First-principles data

tetragonal ZrAl2Si (No. 139) by DFT (r2SCAN) => interband ε2 (0.5 eV) 6.2, interband ε2 (0.75 eV) 11, interband ε2 (1 eV) 53, interband ε2 (1.25 eV) 30, interband ε2 (1.5 eV) 21, interband ε2 (2 eV) 26
hexagonal Nb2Fe3Ga (No. 194) by DFT (r2SCAN) => log moment slope with log volume 1.75, hydrostatic bulk modulus 163 GPa